First-principles data

crystal, symmetry, theory, spectral position of the reflectivity minimum [nm], reflectance at the dip [%]
Ba₆In₂OF, #225, r2SCAN+rVV10, 440, 33